Computed values

BGaP₂ (#115)
functional: WC
remark: doubtful: it includes the strain energy of another functional's geometry
energy of mixing from BP and GaP in the F-43m structure: 219.6 meV/atom